Simulation summary

When AuAgN4Te2 in P-1 is calculated with r²SCAN+D3(BJ) (remark: doubtful: the cell and its end members may not have kept one structure), the alloy formation enthalpy from the P-1 parent compounds AuN2Te and AgN2Te is 19.17 meV per atom.